First-principles data

1. Cu3Ga3Si5P8S4 (I-4): HSE calculated E_gap 1.89 eV
2. Y₂PdAu₃Ga₄ (P4̄m2): r²SCAN Y 4d orbital occupancy per atom 2.0, E_F-referenced center of mass of the occupied Y 4d partial DOS -2.45 eV, Pd 4d orbital occupancy per atom 9.3, E_F-referenced center of mass of the occupied Pd 4d partial DOS -3.28 eV, Au 5d orbital occupancy per atom 9.5, E_F-referenced center of mass of the occupied Au 5d partial DOS -5.51 eV
3. LiBe₄P₃ (R3̄m), (0001)-oriented surface: r²SCAN surface ionisation energy 3.01 eV
4. Ge4S2SeTe (Cm): PET-OMAD-S (machine-learned potential) lowest Γ-point phonon frequency excluding acoustic modes (imaginary reported as negative) 56.85 cm^-1
5. I4/mcm Ta5Si3(211) on P4/nmm Ba2OTe(001): r2SCAN+rVV10 shortest film–substrate distance 2.84 Å, interface dipole potential step ΔV 1.84 eV
6. Cs₂NaPuBr₆ (Fm3̄m): r2SCAN+rVV10 shifted to the HSE06 gap n_∞ 1.68, high-frequency dielectric constant 2.83, refractive index at a wavelength of 589 nm 1.71, reciprocal dispersive power 45, direct absorption onset at α = 1 μm⁻¹ 4.12 eV, calculated onset energy in excess of the band gap E_g 0.58 eV
7. BaIr2In3 (Cmcm): r²SCAN mean Ba Bader volume 28.2 Å^3, mean Ir Bader volume 24.8 Å^3, mean In Bader volume 21.2 Å^3
8. CsScTeSe (R3m): r2SCAN+rVV10 hole effective mass m_h* in the (001) plane 0.40 m₀
9. AuPbSb (F4̄3m): GGA-PBEsol lowest Γ-point phonon frequency excluding acoustic modes (imaginary reported as negative) 83.45 cm^-1
10. ScRh₃Si₇ (R3̄c), (101̄1)-oriented surface, RhSi termination above Sc: r²SCAN work function Φ 4.34 eV
11. Cu2O (Imma), holes: HSE06+SOC peak τ-scaled power factor σS²/τ at 300 K 13 ×10¹⁰ W/(m K² s), peak τ-scaled power factor σS²/τ at 600 K 41 ×10¹⁰ W/(m K² s), peak τ-scaled power factor σS²/τ at 900 K 68 ×10¹⁰ W/(m K² s)
12. MnCuAl (P4/nmm): r²SCAN ε_2^inter(3 eV) 13, ε_2^inter(5 eV) 9.6
13. Co₂NiPd (P4/nmm): r²SCAN orbital-resolved DOS at E_F for Co 3d (eV⁻¹ per Co atom) 0.84, orbital-resolved DOS at E_F for Ni 3d (eV⁻¹ per Ni atom) 0.61, orbital-resolved DOS at E_F for Pd 4d (eV⁻¹ per Pd atom) 0.43
14. C₁₃H₈AgF₃N₂O₃S₂ (P1̄): HSE calculated E_gap 3.41 eV
15. YbPa3O8 (Pm-3m): r²SCAN density of states at the Fermi level with spin-orbit coupling 0.87 per eV per atom
16. Sc5AgZn4 (P4/mmm): r²SCAN bulk modulus B_0 84 GPa
17. RhSnS (P2₁/c), rhodium vacancy defect: r2SCAN with HSE06 band edges (remark: further charges may be stable) ZPL position for electron capture by a center of charge +1 0.29 eV, relaxation energy for electron capture in charge state +1 0.10 eV, ⟨ħω⟩ (e⁻ capture, initial q = +1) 23 meV, HR factor S, lower limit (e⁻ capture, charge state +1) 4.5, classical nonradiative multiphonon (NMP) barrier for electron capture in charge state +1 0.08 eV, vertical emission energy for radiative electron capture by the +1 state 0.19 eV
18. K₃Ca₂US₆ (C2/m): r2SCAN+rVV10 shifted to the HSE06 gap n_∞ 2.06, high-frequency dielectric constant 4.24, refractive index at a wavelength of 589 nm 2.14, birefringence in the long-wavelength limit 0.068, optical anisotropy Δn (589 nm) 0.085, reciprocal dispersive power 17
19. ZnMg₃ (P6̄m2): r²SCAN ρλ figure of merit for basal-plane transport 10.92 10⁻¹⁶ Ω m², ρλ along the c-axis 10.49 10⁻¹⁶ Ω m²
20. TiNbCN (P21/m): HSE electronic DOS in a window of about ±0.2 eV centered on the Fermi energy 0.262 states/eV per atom
21. Pt₅GaSi (P4/mmm): r²SCAN density of states at the Fermi level with spin-orbit coupling 0.48 per eV per atom
22. CuMgZnF₆ (P4₂nm): HSE size of the largest magnetic moment inside any copper atomic sphere 0.85 μB
23. Mg₈Pd₂Pt (C2/m): r²SCAN orbital-resolved DOS at E_F for Pd 4d (eV⁻¹ per Pd atom) 0.090, orbital-resolved DOS at E_F for Pt 5d (eV⁻¹ per Pt atom) 0.14
24. Be₁₀O₇N₂ (R3m), (112̄0)-oriented surface: r²SCAN surface formation energy 1.59 J m-2